Simulation summary

rhombohedral TlTmSe$_{2}$ [R$\bar{3}$m, No. 166] by r²SCAN+rVV10 -> highest phonon frequency 202 cm-1, highest longitudinal phonon frequency at gamma 202 cm-1, mean phonon frequency 103 cm-1, Debye temperature of the mean phonon frequency 198 K, widest phonon gap 8 cm-1, zero point energy 19.2 meV/atom
CsAg3ZrSe4 [P-43m] by hybrid DFT (HSE06) -> calculated least direct gap 2.90 eV, calculated band gap with spin-orbit coupling 2.07 eV
hexagonal ZrTa$_{4}$S$_{8}$ [P6$_{3}$/mmc, No. 194] by DFT (r2SCAN) -> field gradient Vzz (Zr) -10.3 ×10²¹ V/m², field gradient's asymmetry (Zr) 0.00, quadrupole coupling size (Zr) 43.7 MHz, highest NQR line (Zr) 13.1 MHz
monoclinic AgBS$_{2}$ [C2/c, No. 15], (010) slab, 2 S termination above Ag, from the bulk band edges by hybrid DFT (HSE06) -> surface ionization energy 5.94 eV
Rb6I2BrCl3 [C2/m] by r²SCAN+rVV10 -> hole mass (along b) 0.97 m_e, hole mass (at 6° from the normal to the ab plane) 39 m_e
AuIn4S3 [Pmmn] by r²SCAN+rVV10 -> density 6.44 g/cm³
SrEuH2I2 [P4mm] by r²SCAN+rVV10 shifted to the HSE06 gap -> onset of direct absorption at 1 per μm 3.15 eV, calculated onset above band gap 0.39 eV, onset of direct absorption at 10 per μm 3.37 eV, direct absorption at 589 nm 0.00 per μm, efficiency of an ideal solar cell 0.5 μm thick by direct absorption 3.1 %
monoclinic CaLa$_{2}$RhO$_{6}$ [P2$_{1}$/c, No. 14] by DFT (r2SCAN) -> mean Bader charge (Ca) 1.53 e, mean Bader charge (La) 2.14 e, mean Bader charge (Rh) 1.61 e, mean Bader charge (O) -1.24 e
CrNbN [P4/nmm] by DFT (r2SCAN) -> mean Bader charge (Cr) 0.14 e, mean Bader charge (Nb) 1.58 e, mean Bader charge (N) -1.73 e
monoclinic sulfur(VI) oxide (SO$_{3}$) [P2$_{1}$/c, No. 14], point defect Si$_\text{S}$, 1-in-8 replacement by r²SCAN+rVV10 -> net spin moment of the cell 2 μB, largest spin moment on one atom 0.694 μB
YAsS4 [P-1] by hybrid DFT (HSE06) -> calculated band gap 2.38 eV
beta-trisilicon tetranitride [P6$_{3}$/m, No. 176], nearest-neighbor C$_\text{Si}$–V$_\text{N}$ pair by DFT (r2SCAN) (remark: C_Si–v_N(-3) can rearrange into a lower defect; C_Si–v_N can rearrange into a lower defect) -> transition level above valence band (-2/-3) 4.25 eV
tetragonal Zr$_{4}$RhFe [I422, No. 97] by vdW-DF-cx -> calculated band gap 0.00 eV
orthorhombic Co$_{5}$NiIr$_{6}$ [Immm, No. 71] by DFT (r2SCAN) -> formation energy 0.06 eV per atom
cobalt aluminate (100)/germanium(100) stack by r²SCAN+rVV10 -> work of separation 1.65 J/m², shortest distance across 1.85 Å, interface dipole 1.31 eV
orthorhombic CsBiF$_{4}$ [Cmcm, No. 63] by r²SCAN shifted to the HSE06 gap + spin-orbit coupling -> onset of direct absorption at 1 per μm 3.64 eV, calculated onset above band gap 0.00 eV, onset of direct absorption at 10 per μm 4.88 eV, direct absorption at 589 nm 0.00 per μm, efficiency of an ideal solar cell 0.5 μm thick by direct absorption 0.7 %
tetragonal TiPd$_{6}$Hg [P4/mmm, No. 123] by DFT (r2SCAN) -> field gradient Vzz (Ti) -0.57 ×10²¹ V/m², field gradient's asymmetry (Ti) 0.00, quadrupole coupling size (Ti) 3.43 MHz, highest NQR line (Ti) 0.735 MHz
MnCo2Zn2 [R-3m] by DFT (r2SCAN) -> interband ε2 (0.5 eV) 26, interband ε2 (0.75 eV) 14, interband ε2 (1 eV) 14, interband ε2 (1.25 eV) 14, interband ε2 (1.5 eV) 16, interband ε2 (2 eV) 16
TlPb2TaO6 [C2/m] by r²SCAN shifted to the HSE06 gap -> refractive index at long wavelengths 2.42, electronic permittivity 5.86, refractive index at 589 nm 2.53, birefringence at long wavelengths 0.070, birefringence at 589 nm 0.087, onset of direct absorption at 1 per μm 2.87 eV
monoclinic LaPd$_{3}$Ge$_{2}$ [C2/m, No. 12] by DFT (r2SCAN) -> formation energy -0.83 eV per atom
CuMgO2 [Cmme] by DFT (r2SCAN) -> quadrupole coupling size (Mg) 6.70 MHz, highest NQR line (Mg) 2.01 MHz
tetragonal La$_{2}$Pd$_{3}$AuSn$_{4}$ [P$\bar{4}$m2, No. 115] by DFT (r2SCAN) -> width of hyperbolic range 0.00 eV, mean interband ε2 from 800 to 2500 nm 24
hexagonal CaRh$_{3}$SiGe [P$\bar{6}$m2, No. 187] by PET-MAD-S 1.6 (machine-learned potential) -> shear modulus (Hill average) 89.29 GPa, Young's modulus (Hill average) 223.2 GPa, elastic constant C11 243.3 GPa, elastic constant C12 59.82 GPa, elastic constant C13 109.6 GPa, elastic constant C33 332.2 GPa
Ti8Sn2Bi [C2/m] by DFT (r2SCAN) -> resistivity times mean free path along worst axis 80.2 ×10⁻¹⁶ Ω m²